Calculated properties

Mn5NbSc2B2 (No. 127)
functional: DFT (r2SCAN)
μ_Sc: -0.34 μB
μ_Nb: -0.93 μB
μ_B: -0.25 μB

MgNi2O4 (I41/a)
functional: DFT (r2SCAN)
μ_Ni: 0.84 μB
μ_O: 0.06 μB

Ni12Zr (No. 139)
functional: DFT (r2SCAN)
μ_Zr: -0.14 μB

TaCe3O6Br3 (No. 176)
functional: r2SCAN+U
μ_Ce: 0.65 μB

VAc2N3 (No. 15)
functional: DFT (r2SCAN)
μ_V: 0.41 μB

PuTlHF6 (No. 1)
functional: DFT (r2SCAN)
μ_Pu: 3.44 μB

GaNi6Cr (No. 123)
functional: DFT (r2SCAN)
μ_Cr: 2.31 μB

FeBr2·4H2O (No. 14)
functional: r2SCAN+U+rVV10
μ_Fe: 3.47 μB

CrLiK2Se4 (No. 70)
functional: r2SCAN+rVV10
μ_Cr: 1.33 μB
μ_Se: -0.07 μB

CuAlF6 (R-3)
functional: DFT (r2SCAN)
μ_Cu: 1.26 μB
μ_F: 0.12 μB

Sr2Ni3IrSb4 (P-4m2)
functional: DFT (r2SCAN)
μ_Ir: 0.05 μB

Ca7Sr2 (No. 189)
functional: DFT (r2SCAN)
μ_Sr: 0.10 μB

AcScZn2Al2 (P-3m1)
functional: DFT (r2SCAN)
μ_Ac: 0.06 μB
μ_Sc: 0.08 μB

AlCa3 (No. 63)
functional: DFT (r2SCAN)
μ_Al: 0.09 μB

PtNi2Fe (No. 123)
functional: DFT (r2SCAN)
μ_Fe: 3.36 μB
μ_Ni: 0.91 μB
μ_Pt: 0.39 μB

U4Tc7Ge6 (Im-3m)
functional: DFT (r2SCAN)
μ_U: 1.18 μB

MnCuTlS3 (No. 11)
functional: DFT (r2SCAN)
μ_Cu: -0.05 μB
μ_Mn: 3.32 μB

C24H24CoN6O4 (No. 2)
functional: r2SCAN+rVV10
μ_Co: 2.60 μB

La2CuFeO6 (P21/c)
functional: r2SCAN+U
μ_Cu: -0.90 μB
μ_Fe: 3.76 μB

TaPuCe2N5 (No. 36)
functional: DFT (r2SCAN)
μ_Pu: 3.75 μB

GaIrCoY2 (No. 44)
functional: DFT (r2SCAN)
μ_Y: -0.06 μB
μ_Co: 1.25 μB
μ_Ir: 0.12 μB

C20H22CuN4O8 (No. 2)
functional: r2SCAN+rVV10
μ_Cu: 0.71 μB

Lu2EuF8 (No. 12)
functional: DFT (r2SCAN)
μ_Eu: 6.82 μB

ZrTi6Mo2 (P-3m1)
functional: DFT (r2SCAN)
μ_Zr: -0.15 μB
μ_Mo: -0.10 μB

V4Bi3EuO16 (No. 115)
functional: DFT (r2SCAN)
μ_Eu: 5.95 μB

CeRbSiS4 (No. 4)
functional: r2SCAN+rVV10
μ_Ce: 0.99 μB

EuAl3CmO7 (No. 35)
functional: DFT (r2SCAN)
μ_Eu: 6.74 μB
site-projected magnetic moment of curium: -6.40 μB

PuLiNa2Br6 (No. 146)
functional: r2SCAN+U
μ_Pu: 4.80 μB

OsLu2Ba3O9 (No. 164)
functional: DFT (r2SCAN)
μ_Os: 0.90 μB

TiK2F5 (No. 62)
functional: r2SCAN+U
μ_Ti: 0.70 μB

In2GdNaBr6 (No. 5)
functional: r2SCAN+rVV10
μ_Gd: 6.97 μB

ScZr5Al3 (P63/mcm)
functional: DFT (r2SCAN)
μ_Sc: 0.50 μB